Computed values

SrHf2TaS6 (C2/m)
functional: DFT-r2SCAN
magnetic moment per formula unit: 0.00 μB

CePt5Si (P4/mmm)
functional: DFT-r2SCAN
magnetic moment per formula unit: 0.00 μB

RePt (R-3m)
functional: DFT-r2SCAN
magnetic moment per formula unit: 0.00 μB

VP4 (C2/c)
functional: r2SCAN+rVV10
magnetic moment per formula unit: 0.00 μB

Sr2MgP2 (Cmc21)
functional: LAK
magnetic moment per formula unit: 0.00 μB

RbB2F7 (Imm2)
functional: r2SCAN0
magnetic moment per formula unit: 0.00 μB

MnFe3 (P4/mmm)
functional: DFT-PBE
remark: other calculations of this phase find no net moment
magnetic moment per formula unit: 7.11 μB

NiRu4Cu3H2 (P3m1)
functional: DFT-r2SCAN
magnetic moment per formula unit: 0.00 μB

Ca3Hg4Po (P-3m1)
functional: DFT-r2SCAN
magnetic moment per formula unit: 0.00 μB

SrVAlS4 (P4/nbm)
functional: DFT-PBEsol
remark: another spin order may be lower
magnetic moment per formula unit: 2.00 μB

Th3P4-type La3S4
functional: revPBE
magnetic moment per formula unit: 0.00 μB

Na2Mn3VO8 (R-3m)
functional: DFT-PBEsol
remark: another spin order may be lower
magnetic moment per formula unit: 9.88 μB

InAlO3 (R3m)
functional: DFT-r2SCAN
magnetic moment per formula unit: 0.00 μB

Cs2PdPt2Se4 (Fmmm)
functional: r2SCAN+rVV10
magnetic moment per formula unit: 0.00 μB

RuCo5 (P-62m)
functional: r2SCAN+rVV10
remark: another spin order may be lower
magnetic moment per formula unit: 10.01 μB

NbMoSe2Te2 (P3m1)
functional: optB88-vdW+SOC
magnetic moment per formula unit: 0.05 μB

AgWO3 (Pm-3m)
functional: r2SCANh
magnetic moment per formula unit: 0.2 μB

FeNi2 (Immm)
functional: DFT-r2SCAN
magnetic moment per formula unit: 4.22 μB

Ga2GeSe (I-42d)
functional: r2SCAN+rVV10
magnetic moment per formula unit: 0.00 μB

GdBr3·6H2O (P2/c)
functional: r2SCAN+rVV10
magnetic moment per formula unit: 7.00 μB

BaCuP (P63/mmc)
functional: DFT-PBE
magnetic moment per formula unit: 0.00 μB

Co4Pd (R-3m)
functional: optPBE-vdW
magnetic moment per formula unit: 6.84 μB

Sc3CS2 (P-3m1)
functional: DFT-r2SCAN
magnetic moment per formula unit: 0.00 μB

Ru3RhCo3 (R3m)
functional: DFT-PBEsol
remark: another spin order may be lower
magnetic moment per formula unit: 3.71 μB